DFT results

stannite-type Cu₂ZnGeSe₄; SOGGA; unit cell volume 338.9 Å³; number of formula units Z 2; volume per atom 21.18 Å³
Li₅ReO₆ (space group C2/m); r2SCAN meta-GGA; unit cell volume 205.0 Å³; number of formula units Z 2
CsKSb2SSe3 (space group P1); PET-OMAD-S (machine-learned potential); unit cell volume 284.9 Å³; number of atoms in the cell 8; volume per atom 35.61 Å³
Ge₃Sn₆C (space group R3m); DFT (PBEsol); unit cell volume (hexagonal axes, 30 atoms) 815.1 Å³; volume per atom 27.17 Å³
MgBe₄Se₂S₃ (space group P3m1); r2SCAN+rVV10; unit cell volume 164.5 Å³; number of atoms in the cell 10; volume per atom 16.45 Å³
Sc₂S₃ (space group Fddd); r2SCAN meta-GGA; unit cell volume (80 atoms) 1709 Å³; volume per atom 21.36 Å³
GaNb₇O₁₂ (space group P1); r2SCAN meta-GGA; unit cell volume (Z = 1) 226.0 Å³
Mg₃HfZr₅ (space group Cm); DFT (PBEsol); unit cell volume (Z = 2) 406.3 Å³; volume per atom 22.57 Å³
Ta₂AgF₁₂ (space group P1̄); rVV10; unit cell volume (15 atoms) 219.8 Å³
Cd3GaSb3 (space group Cc); r2SCAN+rVV10; unit cell volume (Z = 4) 829.6 Å³; volume per atom 29.63 Å³
NbPd₆Al (space group P4/mmm); r2SCAN meta-GGA; unit cell volume 119.0 Å³; number of atoms in the cell 8; volume per atom 14.88 Å³
MgZn₂O₃ (space group Imm2); r2SCAN meta-GGA; unit cell volume 141.6 Å³; number of formula units Z 2
Cd₄HgTe₅ (space group Imm2); DFT (PBEsol); unit cell volume 688.8 Å³; number of formula units Z 2
Rb3RhO4 (space group I4/mmm); PET-OMat-S (machine-learned potential); unit cell volume 335.1 Å³; number of atoms in the cell 16
IrRh₂Pt (space group I4/mmm); AM05; unit cell volume (Z = 2) 110.9 Å³
TaWN₂ (space group Cm); r2SCAN meta-GGA; unit cell volume (24 atoms) 294.1 Å³
MnH₂ (space group I4/mmm); DFT (PBEsol) (remark: not the ground state); unit cell volume (Z = 2) 33.95 Å³; volume per atom 5.658 Å³
LiZn₂GaS₄ (space group I4̄2m); r2SCAN meta-GGA; unit cell volume 314.6 Å³; number of formula units Z 2
Ba₄SbI₅ (space group C2/m); r2SCAN meta-GGA; unit cell volume 1034 Å³; number of atoms in the cell 20; volume per atom 51.69 Å³
LaCuSn (space group P63/mmc); r2SCAN meta-GGA; unit cell volume 151.1 Å³; number of atoms in the cell 6
YNi₂Ga₂ (space group Fddd); HSE06 hybrid DFT; unit cell volume 666.9 Å³; number of atoms in the cell 40; volume per atom 16.67 Å³
Ni₃Se₄ (space group R3̄m); r2SCAN+rVV10; unit cell volume (hexagonal axes) 360.4 Å³; number of atoms in the cell 21
BaMgO₂ (space group P4/nmm); rigid-ion Morse (force field); unit cell volume 121.7 Å³; number of atoms in the cell 8
SnTiSSe₃ (space group Pm); optB86b-vdW; unit cell volume (6 atoms) 142.1 Å³